| crystal | symmetry | theory | remark | total spin moment [μB per formula unit] |
|---|---|---|---|---|
| NaRhF6 | Fm-3m | HSE06 hybrid DFT | another spin order may be lower | 2.0 |
| Hf2CTe | P63/mmc | r2SCAN meta-GGA | - | 0.00 |